First-principles data

| Formula | Symmetry | Method | Result |
|---|---|---|---|
| AlF₇Na₂Zn | Imma | r2SCAN + SOC | spin splitting of the valence band 0.00 meV; spin-splitting parameter α of the valence band 0.00 eV Å; conduction band spin-splitting energy 0.00 meV; conduction-band spin-splitting constant α 0.00 eV Å |
| C₁₆H₁₂O₂ | P2₁ | r2SCAN + SOC | spin splitting of the valence band 0.00 meV; conduction band spin-splitting energy 0.00 meV |
| tetragonal zirconium oxide | - | r2SCAN + SOC | spin splitting of the valence band 0.00 meV; spin-splitting parameter α of the valence band 0.00 eV Å; conduction band spin-splitting energy 0.00 meV; conduction-band spin-splitting constant α 0.00 eV Å |
| Cu₃S₈Tl₃V₂ | C2 | r2SCAN + SOC | spin splitting of the valence band 1 meV; conduction band spin-splitting energy 60 meV; conduction-band spin-splitting constant α 0.29 eV Å |
| C14H9CuN6S | Ama2 | r2SCAN + SOC | spin splitting of the valence band 3 meV; spin-splitting parameter α of the valence band 0.09 eV Å; conduction band spin-splitting energy 0.00 meV |
| C₆H₈O₄Zn | P1̄ | r2SCAN + SOC | spin splitting of the valence band 0.00 meV; spin-splitting parameter α of the valence band 0.00 eV Å; conduction band spin-splitting energy 0.00 meV; conduction-band spin-splitting constant α 0.00 eV Å |
| C15H18ClNO4S | P21 | r2SCAN + SOC | spin splitting of the valence band 1 meV; conduction band spin-splitting energy 0.00 meV |
| C₁₆H₁₅BrCl₃NO₂ | P1̄ | r2SCAN + SOC | spin splitting of the valence band 0.00 meV; spin-splitting parameter α of the valence band 0.00 eV Å; conduction band spin-splitting energy 0.00 meV; conduction-band spin-splitting constant α 0.00 eV Å |